formula	space group	method	minimum optical phonon frequency ω_min at the Γ point (imaginary modes negative) [cm-1]
ScAlN2	P3m1	AM05	207.2